Task: estimate the DFT (r2SCAN) result for a random mixed crystal of Cr1.5Mn0.5B in I4/mcm, #140.
Answer: mixing enthalpy 8.4 meV/atom, regular-solution coefficient of the mixing energy 0.067 eV per shared site, ρ_calc 6.90 g cm⁻³ and departure of the cell volume from Vegard's law (positive if larger) 1.2 %

Task: estimate the DFT (r2SCAN) result for a random mixed crystal of VSbO5 in C2/c, #15.
Answer: mixing enthalpy 10.7 meV/atom, regular-solution coefficient of the mixing energy 0.149 eV per shared site, ρ_calc 5.51 g cm⁻³ and departure of the cell volume from Vegard's law (positive if larger) 0.3 %

Task: estimate the DFT (r2SCAN) result for a random mixed crystal of Ni0.25Cr0.75Si in P213, #198.
Answer: mixing enthalpy -1.3 meV/atom, regular-solution coefficient of the mixing energy -0.014 eV per shared site, net spin magnetization 0.16 Bohr magnetons per atom, ρ_calc 5.68 g cm⁻³ and departure of the cell volume from Vegard's law (positive if larger) -0.6 %

Task: estimate the DFT (r2SCAN) result for a random alloy of Cu2CdSiSe2.5S1.5 in Pmn21.
Answer: mixing enthalpy 7.1 meV/atom, regular-solution coefficient of the mixing energy 0.060 eV per shared site, ρ_calc 5.04 g cm⁻³ and departure of the cell volume from Vegard's law (positive if larger) -0.1 %